{"formula": "MoTi8Si2", "sg": "C2/m", "xc": "r2SCAN", "E_hull [meV/atom]": 110, "crystal binding energy relative to isolated atoms [eV/atom]": 5.07, "density of states at the Fermi level [per eV per atom]": 0.82, "unenhanced Sommerfeld coefficient γ [mJ/(mol K²)]": 21.3, "ρ_calc [g/cm³]": 4.96}
{"formula": "VTi", "sg": "Pm", "xc": "r2SCAN", "E_hull [meV/atom]": 34, "crystal binding energy relative to isolated atoms [eV/atom]": 4.66, "density of states at the Fermi level [per eV per atom]": 0.92, "unenhanced Sommerfeld coefficient γ [mJ/(mol K²)]": 4.36, "ρ_calc [g/cm³]": 5.15, "lab value": "Ti0.5V0.5 (alloy, bcc, Im-3m): Sommerfeld coefficient 10.5 mJ/(mol K²)"}
{"formula": "AgPd9Ti2", "sg": "P4/mmm", "xc": "r2SCAN", "E_hull [meV/atom]": 3, "crystal binding energy relative to isolated atoms [eV/atom]": 4.57, "density of states at the Fermi level [per eV per atom]": 0.53, "unenhanced Sommerfeld coefficient γ [mJ/(mol K²)]": 14.9, "ρ_calc [g/cm³]": 10.7}
{"formula": "VPd3", "sg": "Pm-3m", "xc": "PBEsol+DMFT", "Sommerfeld coefficient γ [mJ/(mol K²)]": 74.44}
{"formula": "Ni2Pt6Sn", "sg": "C2/m", "xc": "r2SCAN", "E_hull [meV/atom]": 52, "crystal binding energy relative to isolated atoms [eV/atom]": 5.38, "density of states at the Fermi level [per eV per atom]": 0.80, "unenhanced Sommerfeld coefficient γ [mJ/(mol K²)]": 17.01, "ρ_calc [g/cm³]": 17.44, "formation energy with SOC [eV/atom]": -0.172}
{"formula": "Al2Pd4Sc3", "sg": "P-3m1", "xc": "r2SCAN", "E_hull [meV/atom]": 66, "crystal binding energy relative to isolated atoms [eV/atom]": 4.83, "density of states at the Fermi level [per eV per atom]": 0.57, "unenhanced Sommerfeld coefficient γ [mJ/(mol K²)]": 12.15, "ρ_calc [g/cm³]": 6.81}
{"formula": "ScMgBa2Se5", "sg": "Cmc2_1", "xc": "r2SCAN+rVV10", "E_hull [meV/atom]": 103, "crystal binding energy relative to isolated atoms [eV/atom]": 4.53, "density of states at the Fermi level [per eV per atom]": 0.68, "unenhanced Sommerfeld coefficient γ [mJ/(mol K²)]": 14.40, "ρ_calc [g/cm³]": 4.86}
{"formula": "MoP", "sg": "P-6m2", "xc": "r2SCAN", "lowest ω_opt(Γ) (< 0 if imaginary) [cm⁻¹]": 396.9, "orientation-averaged linear thermal expansion coefficient αL(300 K) [×10⁻⁶ K⁻¹]": 5.410, "α⊥c(300 K) [×10⁻⁶ K⁻¹]": 5.719, "c-axis coefficient of thermal expansion (CTE) at 300 K [×10⁻⁶ K⁻¹]": 4.791, "heat-capacity-weighted average of the mode Grüneisen parameters at 300 K": 1.494, "Cp(300 K) [J/(mol K)]": 42.94}
{"formula": "amorphous Si64N36 at 2.362 g/cm³", "xc": "r2SCAN+rVV10", "remark": "a learned potential made the glass", "vibrational entropy at 300 K [k_B per atom]": 1.73, "zero point energy EZP [meV/atom]": 86.4}
{"formula": "CuHf3Si3", "sg": "C2/m", "xc": "ab initio molecular dynamics (r2SCAN, at a learned potential's melting point)", "melting enthalpy ΔHm from first-principles molecular dynamics [kJ/mol]": 305.2, "(V_liquid − V_solid)/V_solid at Tm [%]": 8.8, "volume of the solid at the calculated melting point from ab initio molecular dynamics [Å³ per atom]": 17.25, "density ρ in the molten state at the predicted melting temperature (ab initio MD) [g/cm³]": 8.63, "N(EF) of the liquid at the calculated Tm (AIMD) [per eV and atom]": 0.58}
{"formula": "YSc2Pt3", "sg": "P4/mmm", "xc": "r2SCAN", "E_hull [meV/atom]": 44, "crystal binding energy relative to isolated atoms [eV/atom]": 6.16, "density of states at the Fermi level [per eV per atom]": 0.57, "unenhanced Sommerfeld coefficient γ [mJ/(mol K²)]": 8.04, "ρ_calc [g/cm³]": 11.25, "formation energy with SOC [eV/atom]": -1.264}
{"formula": "PtRh2Ge", "sg": "Cmcm", "xc": "r2SCAN", "E_hull [meV/atom]": 98, "crystal binding energy relative to isolated atoms [eV/atom]": 5.39, "density of states at the Fermi level [per eV per atom]": 0.80, "unenhanced Sommerfeld coefficient γ [mJ/(mol K²)]": 7.52, "ρ_calc [g/cm³]": 13.65, "formation energy with SOC [eV/atom]": -0.275}
{"formula": "V3TiS8", "sg": "P6_3mc", "xc": "r2SCAN", "E_hull [meV/atom]": 83, "crystal binding energy relative to isolated atoms [eV/atom]": 4.61, "density of states at the Fermi level [per eV per atom]": 0.18, "unenhanced Sommerfeld coefficient γ [mJ/(mol K²)]": 5.3, "ρ_calc [g/cm³]": 3.44}
{"formula": "Cu3Ni", "sg": "I4/mmm", "xc": "r2SCAN", "E_hull [meV/atom]": 24, "crystal binding energy relative to isolated atoms [eV/atom]": 4.06, "density of states at the Fermi level [per eV per atom]": 0.34, "unenhanced Sommerfeld coefficient γ [mJ/(mol K²)]": 3.24, "ρ_calc [g/cm³]": 9.31}
{"formula": "Sn2Al3CoZr3(10-10) surface", "sg": "P-62m", "case": "18.1 Å film", "xc": "PBEsol+DMFT", "Sommerfeld coefficient γ [mJ/(mol K²)]": 24.786}
{"formula": "Pd2La2O7", "sg": "Fd-3m", "xc": "r2SCAN", "phonon entropy Sph(50 K) [J/(mol K)]": 15, "phonon entropy Sph(100 K) [J/(mol K)]": 56, "phonon entropy Sph(200 K) [J/(mol K)]": 145, "phonon entropy Sph(298 K) [J/(mol K)]": 223, "phonon entropy Sph(600 K) [J/(mol K)]": 392, "phonon entropy Sph(1000 K) [J/(mol K)]": 526}